{"compound": "TiW2MoSi8", "space_group": "Cmmm", "method": "optB86b-vdW", "cell volume [Å³]": 328.6, "number of atoms in the cell": 24, "volume per atom [Å³]": 13.69}